First-principles data

[DFT (r2SCAN)] SrPdGa3 (Cmcm): volume of the unit cell (20 atoms) = 402.6 Å³, volume per atom = 20.13 Å³
[DFT (PBE)] zinc-blende GeSn: cell volume V = 244.1 Å³, number of formula units Z = 4
[DFT (r2SCAN)] B2 AlRu: unit cell volume (Z = 1) = 26.70 Å³
[r2SCAN+rVV10] ScCu5 (P6/mmm): conventional cell volume = 81.63 Å³, number of atoms in the cell = 6
[DFT-LDA] CdZnSn2O6 (R3): cell volume (hexagonal axes) = 355.0 Å³, number of formula units Z = 3, volume per atom = 11.83 Å³
[SCAN+rVV10] tetragonal CCoY₂Zn (#123): unit cell volume = 88.29 Å³, number of formula units Z = 1
[SevenNet-l3i5 (machine-learned potential)] tetragonal O₅Pb₃Zr (#140): cell volume (36 atoms) = 617.1 Å³
[DFT (PBEsol)] rhombohedral ClLi₄N (#166): cell volume V (hexagonal axes) = 221.8 Å³, number of formula units Z = 3